Computed values

compound; space group; system; functional; average volume per atom [Å³/atom]
Pb2Sn2MgCdS6; C2; -; DFT-r2SCAN; 23.6
rubidium zinc indium oxide (RbZnInO3); P21/m; -; DFT-r2SCAN; 16.5
magnesium cadmium mercury selenide (MgCd2Hg2Se5); I-4m2; -; DFT-PBEsol; 28.1
scandium indium tin selenide (Sc3In3SnSe8); R-3m; at 2 GPa; DFT-PBEsol; 24.4
cadmium mercury sulfide (CdHgS2); P4/mmm; -; WC; 20.1
PdCu5Ag3; Imm2; -; N12; 13.9
intermetallic Sc3Hf; Pmm2; -; DFT-r2SCAN; 23.9
SrAgScTeO6; Pc; -; DFT-r2SCAN; 12.5